DFT results

Calculations on electrons in chalcopyrite CuInSe2 in I-42d with r²SCAN + spin-orbit coupling (remark: The undoped crystal's own electrons and holes change the coefficient by 10 μV/K or more up to 10¹⁸ per cm³ at 300 K, up to 10¹⁸ at 600 K and up to 10¹⁹ at 900 K, and the second set's often at heavier doping and lower temperature too. Those values hang on the gap, and on giving electrons and holes the same relaxation time. r2SCAN can close a real gap) yield a thermopower at room temperature for a doping level of 1e+18 cm⁻³ of -74 μV K⁻¹ and a thermopower at room temperature for a doping level of 1e+19 cm⁻³ of -49 μV K⁻¹.

With r2SCAN meta-GGA, we obtain for SrAg2SiSe4 in No. 23 a r2SCAN band gap before spin-orbit correction of 0.54 eV.

Calculations on Nd2TiO5 in No. 62 with r2SCAN meta-GGA yield a zz component of the Ti electric-field-gradient tensor in its principal axis system of -5.17 ×10²¹ V/m², an asymmetry parameter of the electric field gradient at Ti of 0.24, a size of the Ti NMR quadrupolar coupling C_Q of 30.9 MHz and a highest Ti NQR frequency of 6.58 MHz.

With r2SCAN meta-GGA, we obtain for L12 Mn3Rh a pressure coefficient of the highest-frequency mode of 3.4 cm-1/GPa, a γ_i of the highest-frequency mode of 1.63, a min. Grüneisen γ (modes ≥ 50 cm-1) of 1.54 and a volumetric elastic modulus of 125 GPa.

With r2SCAN meta-GGA, we obtain for LuMn2Si2 in No. 139 a Si 3p electron count per atom (filled states) of 3.1 and a DOS-weighted average of E − E_F over occupied Si 3p states of -3.51 eV.

Calculations on Zr3TiMn8 in P3m1 with r2SCAN meta-GGA yield an enthalpy of formation of -0.15 eV/atom.

Calculations on RhPdZnAl in No. 99 (at 3 GPa) with DFT (PBEsol) (remark: without LO-TO splitting) yield a top zone-centre optical mode of 340 1/cm.

Calculations on LiCuO2 in No. 227 with r²SCAN+U yield a cell volume per atom of 8.5 Å^3/atom.

Calculations on Rb3Tl2PaS6 in No. 12 with HSE06 hybrid DFT yield a bandgap calculated with spin–orbit coupling (SOC) of 0.00 eV.

With r2SCAN meta-GGA, we obtain for Na3Sc2PuSe6 in No. 12 a distance to the convex hull of 11 meV per atom, an atomisation energy per atom of 4.29 eV/atom, a mass density of 4.99 g/cm3 and a formation energy per atom including spin-orbit coupling of -1.809 eV/atom.

With r²SCAN+rVV10, we obtain for C2H10Cl2N2Pt in No. 128 a N 2p electron count per atom (filled states) of 3.8, a VBM-referenced center of mass of the occupied N 2p partial DOS of -8.00 eV, a H 1s electron count per atom (filled states) of 0.5, a VBM-referenced center of mass of the occupied H 1s partial DOS of -7.33 eV, a Pt 5d electron count per atom (filled states) of 8.6 and a VBM-referenced center of mass of the occupied Pt 5d partial DOS of -3.12 eV.

Calculations on RbCdClF2 in No. 99 with r2SCAN meta-GGA yield an effective mass of electrons of 0.46 mₑ.

Calculations on the (011) surface plane of PdU2S4 in No. 43 (outermost layer S, subsurface Pd, from the bulk band edges) with r2SCAN meta-GGA yield a surface electron affinity (EA) of 4.89 eV.

With r²SCAN shifted to the HSE06 gap, we obtain for Li2Sc2TiS6 in No. 12 a static refractive index n(0) of 2.69, an electronic contribution to the dielectric constant of 7.24, a real refractive index (589 nm) of 3.18, a zero-frequency electronic birefringence Δn(0) of 0.315, a birefringence at 589 nm of 0.619 and an energy at which direct absorption first reaches 1 per micrometre of 2.25 eV.

With GW (G0W0 from r²SCAN), we obtain for spinel MgIn2O4 in Fd-3m a calculated band gap of 3.72 eV.

With r2SCAN meta-GGA, we obtain for Y3GeS2 in No. 164 a cell volume per atom of 22.9 Å^3/atom.

Calculations on ordered ScSe0.25S0.75 in No. 65 with r2SCAN meta-GGA yield an incompressibility of 100 GPa.

Calculations on K2WF6 in No. 12 with r²SCAN+U yield an enthalpy of formation of -2.97 eV/atom.

Calculations on Au4Cu3 in No. 71 with EAM (force field) (remark: doubtful: it relaxed to a cell whose proportions differ from the given one's by over 8%) yield an incompressibility of 139 GPa.

With r2SCAN meta-GGA, we obtain for amorphous Fe48Co22Si19B11 (remark: a learned potential made the glass) a ρ of 7.067 g/cm3, an average coordination number of 12.115, a mean bond distance of 2.485 Å and a per-atom formation energy of -0.079 eV/atom.

Calculations on F at an interstitial site in cubic InP in No. 216 with DD-RSH-CAM yield an ε(+/−) − E_v of 0.38 eV and an E_c − ε(+/−) of 1.08 eV.

With r2SCAN meta-GGA, we obtain for Ca3Ge(SO4)2(OH)6·3H2O in No. 194 a vibrational free energy F_vib at T = 50 K of 162 meV per atom, a vibrational free energy F_vib at T = 100 K of 161 meV per atom, a vibrational free energy F_vib at T = 200 K of 154 meV per atom, a vibrational free energy F_vib at T = 298 K of 142 meV per atom, a vibrational free energy F_vib at T = 600 K of 79 meV per atom and a vibrational free energy F_vib at T = 1000 K of -50 meV per atom.

Calculations on ZnFeGaO4 in No. 74 with r²SCAN+U yield a Pugh's ductility index (B/G) of 2.36, a speed of longitudinal sound waves of 7.21 km s⁻¹, a S-wave velocity V_S of 3.75 km s⁻¹, an average elastic wave velocity v_m of 4.20 km s⁻¹, a T_D of 570 K and an amorphous limit of the lattice thermal conductivity of 1.7 W/(m·K).

Calculations on V9O23 in No. 59 with r²SCAN+U yield a cell volume per atom of 15.3 Å^3/atom.